Computed values

Calculations on orthorhombic AuNaSe [Pnma, No. 62] with r²SCAN+rVV10 yield a Debye average elastic wave velocity (v_m) of 1.18 km s⁻¹, a longitudinal sound velocity along the fastest direction of 2.60 km s⁻¹, a lowest elastic wave velocity along any direction of 0.71 km s⁻¹, a polycrystalline specific acoustic impedance ρv_L of 15.1 MRayl and a Cahill's glass limit of the phonon thermal conductivity at 300 K of 0.29 W/mK. With r2SCAN, we obtain for stannite Cu2ZnGeS4 [I-42m] a Debye average elastic wave velocity (v_m) of 3.21 km s⁻¹, a longitudinal sound velocity along the fastest direction of 5.87 km s⁻¹, a lowest elastic wave velocity along any direction of 2.26 km s⁻¹, a polycrystalline specific acoustic impedance ρv_L of 24.2 MRayl and a Cahill's glass limit of the phonon thermal conductivity at 300 K of 0.81 W/mK. Calculations on monoclinic CoP2 [P2_1/c, No. 14] with r2SCAN yield a Debye average elastic wave velocity (v_m) of 5.63 km s⁻¹, a longitudinal sound velocity along the fastest direction of 9.37 km s⁻¹, a lowest elastic wave velocity along any direction of 3.88 km s⁻¹, a polycrystalline specific acoustic impedance ρv_L of 43.1 MRayl and a Cahill's glass limit of the phonon thermal conductivity at 300 K of 1.40 W/mK. With r²SCAN+rVV10, we obtain for tetragonal TlCsPo2 [I4/mcm, No. 140] a Debye average elastic wave velocity (v_m) of 1.16 km s⁻¹, a longitudinal sound velocity along the fastest direction of 2.20 km s⁻¹, a lowest elastic wave velocity along any direction of 0.97 km s⁻¹, a polycrystalline specific acoustic impedance ρv_L of 14.6 MRayl and a Cahill's glass limit of the phonon thermal conductivity at 300 K of 0.19 W/mK.